First-principles data

* Pr2Ti2O7 (P21): r²SCAN electron density of states mass 2.7 m_e, effective density of conduction states at 300 K 1.1e+20 per cm³, distance to the next conduction band 0.11 eV, hole mass 3.7 m_e, hole density of states mass 4.0 m_e, effective density of valence states at 300 K 2e+20 per cm³
* Ba2In6Ga3 (#189): r²SCAN volume 27.7 Å³ per atom
* BaZr0.75Sn0.25O3/PbSnO3 heterojunction (substrate: BaZr0.75Sn0.25O3(001)): a dielectric-dependent hybrid + spin-orbit coupling hole barrier from the first layer into the second -0.748 eV, calculated first layer's gap 5.434 eV, calculated second layer's gap 2.830 eV
* Nb3Ir2Se10 (#2): r2SCAN+rVV10 states at the Fermi level 0.30 per eV per atom
* YNbON2 (Pmc21): r²SCAN r2SCAN gap without the coupling 2.44 eV
* YPd2Bi (Fm-3m), (100) surface, ending in half a plane of Pd over YBi: r²SCAN surface energy 1.04 J/m²
* chalcopyrite BeSnAs2 (#122), Al(Be), growth conditions most conducive to defect formation: r2SCAN with HSE06 band edges formation energy with Fermi level in mid gap 0.37 eV
* 3C-BaOsO3, under an applied pressure of 12 GPa: CHGNet 0.3.0 (machine-learned potential) lowest optical phonon at the zone centre (negative if imaginary) 98.94 cm⁻¹
* Co2Ni5 (C2/m), species: O2: r²SCAN energy given off on taking up O2 4.71 eV per molecule, mass that the first step takes up as O2 7.1 %
* La2MnSnSe5 (Cmc21): r2SCAN+rVV10 sizes of spin moments (with spin-orbit coupling, Mn) 4.09 μB
* BaTm2ZnO5 (#62): r²SCAN vibrational free energy (50 K) 52 meV/atom, vibrational free energy (100 K) 50 meV/atom, vibrational free energy (200 K) 37 meV/atom, vibrational free energy (298 K) 16 meV/atom, vibrational free energy (600 K) -87 meV/atom, vibrational free energy (1000 K) -281 meV/atom
* Ti2VAu (#40): PET-OMAD-S (machine-learned potential) lowest optical phonon at the zone centre (negative if imaginary) 100.8 cm⁻¹
* C6H10AuCl (#76): r2SCAN+rVV10 shifted to the HSE06 gap refractive index at 589 nm (across c) 1.84, refractive index at 589 nm (along c) 1.74
* KHTeOF4 (#4), (001)-oriented surface, F termination above TeF: r²SCAN outer atoms move out from slab middle (F) -0.11 Å
* Y2CuAg (#123): r²SCAN energy of formation -0.25 eV per atom
* Au3PdSn3 (R-3): GGA-PBEsol density of states within about 0.4 eV of the Fermi level 0.392 states/eV per atom
* K2Sb2TeS3 (#1): r2SCAN+rVV10 mean electron mass 0.32 electron masses
* olivine-type Ca2SiSe4, V(Si): r2SCAN+rVV10 with HSE06 band edges (remark: further charges may be stable) unpaired electrons (charge +2) 0.00, unpaired electrons (charge +1) 1, unpaired electrons (charge 0) 0.00, unpaired electrons (charge -2) 0.00, unpaired electrons (charge -3) 1, unpaired electrons (charge -4) 0.00
* Ga5PAs4 (R3m): optB88-vdW calculated smallest direct gap 0.504 eV [measured: GaP0.2As0.8 (alloy, F-43m): band gap = 1.65 eV (300 K, direct, electroreflectance)]
* TiMo2Sn (#40): r²SCAN (remark: doubtful) resistivity at 300 K 87.3 μΩ cm
* K3BiF6 (#146): GGA-PBEsol static permittivity 6.2
* LuCuO2 (#166): r²SCAN mean on site force constant (Lu) 227 N/m, mean on site force constant (Cu) 177 N/m, mean on site force constant (O) 210 N/m
* SbP2O6F2 (#147): HSE calculated band gap 1.37 eV
* Bi6HfO8(PO4)2 (#5), Hf(Bi), 4c site (0.17, 0.5, 0.68), most favorable growth conditions for this defect: r2SCAN with HSE06 band edges (remark: further charges may be stable) formation energy with Fermi level at valence band top (charge 0) 2.20 eV, formation energy with Fermi level at valence band top (charge -1) 6.37 eV
* lithium calcium orthosilicate (#121), temperature: 300: Boltzmann equation in PET-MAD, on a structure that the potential relaxed and DFT didn't mean lattice thermal conductivity at 300 K by the Boltzmann equation in a learned potential 7.45 W/(m K), lattice thermal conductivity in its best direction at 300 K by the Boltzmann equation in a learned potential 8.49 W/(m K), lattice thermal conductivity in its worst direction at 300 K by the Boltzmann equation in a learned potential 5.37 W/(m K), ratio of the best direction's lattice thermal conductivity to the worst's at 300 K by the Boltzmann equation in a learned potential 1.58, mean lattice thermal conductivity with one isotope of each element at 300 K by the Boltzmann equation in a learned potential 7.59 W/(m K), mean width of the phonons, as a share of their frequency, at 300 K by the Boltzmann equation in a learned potential 1.89 %
* Pd3Ag4 (#12): r²SCAN permittivity at 633 nm (ε1) -8.0, permittivity at 633 nm (ε2) 16
* cubic LaMg(100) on a hexagonal Sr3GaN3(0001) substrate: r2SCAN+rVV10 (remark: this method failed a lab check: work of separation) work of separation 1.58 J/m²
* Ag3ZnGa12 (#123): r²SCAN volume 17.4 Å³ per atom
* tetragonal Ni3P(110) on a cubic BaF2(111) substrate, lattice match 2: r2SCAN+rVV10 shortest distance across 2.12 Å, interface dipole 1.27 eV
* hexagonal Mg(10-10) deposited on hexagonal Ba4Ta2O9(10-10), lattice match 4: r2SCAN+rVV10 with HSE06 band edges (remark: this method failed a lab check: a barrier's change between two metals on one substrate) electron barrier 1.77 eV, hole barrier 3.83 eV
* Rb3Mn2Cl9 (#15): r2SCAN+U+rVV10 nearest neighbours (Mn–Cl) 2.27 Å, nearest neighbours (Rb–Cl) 3.34 Å
* BaMg2AgIn (I4mm): r²SCAN (remark: elastically unstable) density 4.77 g/cm³